Simulation summary

orthorhombic NaTaO₃ (Pnma, No. 62), electrons as charge carriers by HSE06+SOC → maximum power factor per unit relaxation time (PF/τ) for Seebeck magnitudes ≥ 100 μV/K at 300 K 21 ×10¹⁰ W/(m K² s)
TiNbSbO6 (P-1) by r²SCAN → elastic constant C24 31.9 GPa, elastic constant C25 -1.3 GPa, elastic constant C26 -1.9 GPa, elastic constant C34 33.1 GPa, elastic constant C35 0.2 GPa, elastic constant C36 -1.0 GPa